First-principles data

La3Cu4P4O2 in I4/mmm, (101) surface, ending in half a plane of La over Cu by r²SCAN -> tensile surface stress averaged over directions 0.6 N/m
Sc10Ge6C in P-31m, (10-11) surface, ending in Sc over Ge by r²SCAN -> tensile surface stress averaged over directions 0.8 N/m
AuCa2(100) surface in Pnma, Ca-terminated, with Ca beneath by r²SCAN -> tensile surface stress averaged over directions 0.9 N/m
Pb6Se5 in C2/m, (131) surface, ending in Pb over Pb4Se5 by r2SCAN+rVV10 -> tensile surface stress averaged over directions -0.4 N/m
CuAg2P4O12(001) surface in C2/c, O-terminated, with O and P beneath by r²SCAN -> tensile surface stress averaged over directions 0.4 N/m
ω-zirconium(10-10) surface in P6/mmm, terminated by half a layer of Zr, with Zr beneath by r²SCAN -> tensile surface stress averaged over directions 1.4 N/m
Nb2AuSn in I4/mmm, (001) surface, ending in half a plane of AuSn over 2 Nb by r²SCAN -> tensile surface stress averaged over directions 2.2 N/m
AlAg3Ca3(100) surface in C2/m, CaAl-terminated, with Ag beneath by r²SCAN -> tensile surface stress averaged over directions 0.5 N/m
SnRu2La5(001) surface in I4/mcm, terminated by half a layer of Sn, with 2 La beneath by r²SCAN -> tensile surface stress averaged over directions 0.3 N/m
Ga4NiY(100) surface in Cmcm, Ga4NiY-terminated, with Ga4NiY beneath by r²SCAN -> tensile surface stress averaged over directions 2.5 N/m
V2Si in Pnma, (001) surface, ending in V over Si by r²SCAN -> tensile surface stress averaged over directions 0.5 N/m
Mo5Ge3(100) surface in I4/mcm, Mo-terminated, with Ge beneath by r²SCAN -> tensile surface stress averaged over directions 2.2 N/m
TmNiB4 in Pbam, (211) surface, ending in TmNiB4 over TmNiB4 by r²SCAN -> tensile surface stress averaged over directions 2.6 N/m
BaAs3(100) surface in C2/m, As-terminated, with 2 As beneath by r2SCAN+rVV10 -> tensile surface stress averaged over directions 1.1 N/m
MnCuSbO6(100) surface in P42nm, terminated by 3 O, with CuMnSb, pattern: 2 of 2 that end so beneath by r2SCAN+U -> tensile surface stress averaged over directions 2.6 N/m
Sr3Mg4In4 in Immm, (121) surface, ending in Mg over In by r²SCAN -> tensile surface stress averaged over directions 0.2 N/m
rutile iridium oxide(110) surface, O-terminated, with Ir2O2 beneath by r²SCAN -> tensile surface stress averaged over directions 1.3 N/m
ZrSi2-type hafnium digermanide(001) surface, HfGe2-terminated, with HfGe2 beneath by r²SCAN -> tensile surface stress averaged over directions 2.2 N/m
YCa4S5(110) surface in I4/mmm, YCa4S5-terminated, with YCa4S5 beneath by r²SCAN -> tensile surface stress averaged over directions 1.2 N/m
α-ThSi2-type lanthanum disilicide(112) surface, Si-terminated, with La beneath by r²SCAN -> tensile surface stress averaged over directions 1.5 N/m
CsCl-type MgY(110) surface, MgY-terminated, with MgY beneath by r²SCAN -> tensile surface stress averaged over directions 0.3 N/m
LiSrBi in Pnma, (001) surface, ending in Li over Bi by r2SCAN+rVV10 -> tensile surface stress averaged over directions 0.6 N/m
Al8ZnNi6(11-26) surface in R-3, Al8ZnNi6-terminated, with Al8ZnNi6 beneath by r²SCAN -> tensile surface stress averaged over directions 1.0 N/m
MgCN2 (magnesium cyanamide) in R-3m, (01-12) surface plane, N-terminated, with MgC beneath by r²SCAN -> tensile surface stress averaged over directions 0.0 N/m
rhombohedral Ti2CuS4(0001) surface, terminated by half a layer of Ti, with Cu and 4 S beneath by r²SCAN -> tensile surface stress averaged over directions -1.1 N/m
hexagonal hafnium diboride(10-11) surface, B-terminated, with Hf beneath by r²SCAN -> tensile surface stress averaged over directions 2.9 N/m
ZrCa2S4(100) surface in Pbam, S-terminated, with S and Ca beneath by r²SCAN -> tensile surface stress averaged over directions 0.1 N/m